When ordered Ga₀.₂₅Al₀.₇₅N (Pm) is calculated with r²SCAN, the largest linear electro-optic coefficient is 1.79 pm/V, the largest EO figure of merit n³r is 17.6 pm/V and the maximum electro-optic figure of merit n³r/ε (ε along the field) is 1.88 pm/V. We ran r²SCAN on ZnGeF₆ (P-31c) (at 600 K) and found that its frequency at which the normalised accumulated lattice thermal conductivity reaches 50% is 59 cm⁻¹ and its frequency at which the normalised accumulated lattice thermal conductivity reaches 90% is 191 cm⁻¹. When AgCuSn (Cc) is calculated with GGA-PBEsol, the computed bandgap energy is 0.0 eV. We ran r²SCAN on Cu₂MgO₄ (I4₁/a) and found that its first-order pressure coefficient of the electronic gap is 9.0 meV/GPa, its computed slope of Eg versus the natural logarithm of volume is -1.30 eV, its computed rate of change of the minimum vertical gap with the natural logarithm of volume is -1.95 eV and its bulk modulus −V(∂P/∂V) is 144 GPa. We ran r²SCAN on CeCr4Se8 (R-3m) and found that its nearest-neighbour bond length d(Cr–Se) is 2.51 Å and its nearest-neighbour bond length d(Ce–Se) is 2.86 Å. We ran r²SCAN on Sr₂Au₂Sn (C2/c) and found that its average QTAIM charge of Sr is 1.38 e, its average QTAIM charge of Au is -1.08 e and its average QTAIM charge of Sn is -0.60 e. We ran r²SCAN on a neutral P vacancy in Mn3P (I-4) (P-rich) and found that its formation energy of the unrelaxed defect is 2.92 eV and its Δμ_tot is 1.1 μB. We ran HSE on Te on Sb's site in RbSbS2 (P-1) (site 2i at 0.28 0.99 0.59) and found that its (+/−) CTL above the VBM is 1.43 eV and its (+/−) CTL below the CBM is 1.26 eV.